| Compound | Symmetry | Functional | Remark | Total spin moment [μB per formula unit] |
|---|---|---|---|---|
| rock-salt scandium nitride | - | DFT-HSE06 | - | 0.00 |
| NiPtO4 | Cmmm | r2SCAN+U | - | 0.00 |
| Zr3Ni | Cmcm | revTPSS | - | 0.00 |
| Ag2CoF7 | P-1 | r2SCAN+U | - | 0.00 |
| CoFe | R-3m | WC | - | 3.91 |
| Cd3Al2Ge3O12 | Ia-3d | DFT-r2SCAN | - | 0.00 |
| Ca2ZrRuO6 | P4/mmm | DFT-r2SCAN | another spin order may be lower | 2.09 |
| TaW2 | P63/mmc | DFT-r2SCAN | - | 0.00 |
| GaHf2NbO8 | I-4 | DFT-r2SCAN | - | 0.00 |
| M'-dysprosium tantalate | - | DFT-r2SCAN | 4f moments left out | 0.00 |
| LaCo2GaC | Cmcm | DFT-r2SCAN | - | 0.00 |
| lead metastannate | R-3 | r2SCAN+rVV10 | - | 0.00 |
| Ag4I3Br | I4/mmm | r2SCAN+rVV10 | - | 0.00 |
| LiEuPSe4 | Ama2 | DFT-PBE | in its own antiferromagnetic order | 0.00 |
| CoNiAl | P3m1 | DFT-PBEsol | another spin order may be lower | 1.74 |
| Mn2Pd4BiSb | R-3m | DFT-PBE | - | 8.68 |
| YSc3O5 | Cmcm | DFT-PBE | - | 0.00 |
| BaCdP | C2/m | DFT-r2SCAN | - | 0.00 |
| TaWB | P3m1 | DFT-r2SCAN | - | 0.00 |
| Cd2Si2AsP3 | C2 | r2SCAN+rVV10 | - | 0.00 |
| LiV4Cr3O12 | P1 | PBE+U | another spin order may be lower | 15.0 |
| CaMg | Pm-3m | DFT-r2SCAN | - | 0.00 |
| KAl3Si | I4mm | DFT-r2SCAN | - | 0.00 |
| Cu2Co3MoO8 | R-3m | DFT-r2SCAN | another spin order may be lower | 10.98 |
| Cs2CuBrCl3 | I4mm | r2SCAN+U+rVV10 | - | 0.00 |
| Ca2LaUO6 | Pc | r2SCAN+U | - | 1.0 |
| NiIrCl5 | P-1 | r2SCAN+U+rVV10 | - | 0.00 |
| Fe14CoPd | Pm-3m | WC | another spin order may be lower | 36.67 |
| Cs2Na3WAs3Se | P21/c | DFT-r2SCAN | - | 0.00 |
| NaAu(IO3)4 | P1 | DFT-PBE | - | 0.00 |
| Fe2Co3PtNi2 | Cmmm | DFT-HSE06 | doubtful: the cell isn't fully relaxed; another spin order may be lower | 14.26 |
| MnCoRhGa | F-43m | DFT-r2SCAN | - | 0.00 |